Q: What does r2SCAN give for trigonal Ba12SrCa3Ru8O36 (P-3m1)?
A: The maximum spin moment within an atomic sphere is 1.42 Bohr magnetons.

Task: estimate the r²SCAN+rVV10 result for a PtSn2(111) [Fm-3m]/Bi2TeO6(010) [Cmce] junction (remark: this method failed a lab check: work of separation).
Answer: work of separation 1.18 J/m²

Q: What does r2SCAN give for Pd4Pt3Zn2 (C2/m)?
A: The R(450 nm) is 62 %, the R(550 nm) is 68 %, the R(633 nm) is 70 % and the R(650 nm) is 71 %.

Q: What does r2SCAN give for a dilute Co dopant in orthorhombic perovskite SrRuO3 (remark: it replaces Ru; with a chemical potential of -1.27 eV for the replaced atom)?
A: The E_sol relative to the pure solute element is -2.02 eV.

Q: What does r2SCAN give for tetragonal TbFe4Al8 (I4/mmm)?
A: The shear modulus μ is 89 GPa and the tensile modulus is 214 GPa.

Q: What does r2SCAN give for SrEuCu2Sn4 (Amm2)?
A: The calculated band gap with SOC is 0.00 eV.

Task: estimate the r²SCAN, with independent particles result for Sc4MgHfOs4 (P4/m).
Answer: Im(ñ) of the film at 365 nm 2.78 and index of refraction of the film at 365 nm 3.39

Task: estimate the HSE06 result for orthorhombic K2PdS2 (Cmc2_1).
Answer: calculated Eg (direct) 2.739 eV